Ba2BN2F [Pnma], at 300 K by r²SCAN → median group speed of heat-conducting phonon modes 1.8 km/s
(NH$_{4}$)$_{2}$C$_{4}$O$_{6}$N$_{8}$·2H$_{2}$O [P-1, #2] by GW (G0W0 from r2SCAN) → calculated band gap E$_{g}$ 4.6 eV
ClCsK$_{2}$O [P4/mmm, #123] by r2SCAN+rVV10 → m*$_{DOS}$ (electrons) 0.44 m_e, effective density of states at the conduction band edge at 300 K 7.3e+18 cm⁻³, energy distance from the lowest conduction band to the next 1.12 eV, m$_{h}$* 0.99 m_e, effective hole mass for density of states calculations 3.3 m_e, valence-band effective DOS at 300 K 1.5e+20 cm⁻³
Cl$_{5}$Cs$_{2}$MoS [I4mm, #107] by r2SCAN+U+rVV10 → mean energy of the filled chlorine 3p states measured from the valence band edge -1.63 eV
BiCa$_{2}$Ge$_{3}$Pd$_{4}$ [P-4m2, #115] by r²SCAN → ε$_{1}$ at 633 nm -9.9, absorptive part ε$_{2}$ of the complex permittivity for 633 nm light 11
LuO$_{6}$Y$_{3}$ [C2, #5] by r²SCAN → B$_{0}$ 153 GPa
Au$_{4}$Mn [I4/m, #87] by r²SCAN → vibrational contribution to the free energy at 50 K 17 meV atom⁻¹, vibrational contribution to the free energy at 100 K 9 meV atom⁻¹, vibrational contribution to the free energy at 200 K -21 meV atom⁻¹, vibrational contribution to the free energy at 298 K -63 meV atom⁻¹, vibrational contribution to the free energy at 600 K -237 meV atom⁻¹, vibrational contribution to the free energy at 1000 K -528 meV atom⁻¹
Cr$_{5}$S$_{8}$ [C2/m, #12], neutral N interstitial defect ($\mathrm{N_{i}}$), 26-atom cell, Cr-rich by vdW-DF-C09 (remark: not the ground state; doubtful: it includes the strain energy of another functional's geometry) → formation energy E$_{f}$ 1.5 eV
CaF$_{6}$SrZn [P-31c, #163] by r²SCAN → ε(0) 8
CdCl$_{6}$PmTl [P-31c, #163] by r2SCAN+rVV10 (remark: 4f levels left out) → energy above the convex hull 76 meV atom⁻¹, D$_{calc}$ 4.02 g cm⁻³, energy of formation including the spin-orbit interaction -1.897 eV atom⁻¹
CuIn$_{2}$Pt$_{9}$ [P4/mmm, #123] by r²SCAN → electron occupation of the 5p subshell per indium atom 2.1, occupied In 5p band center relative to the Fermi level -4.78 eV
Sr2IrNi2 [Immm] by BEEF-vdW → mean density of states in a window of roughly ±0.2 eV centred on E$_{F}$ 0.716 states/eV per atom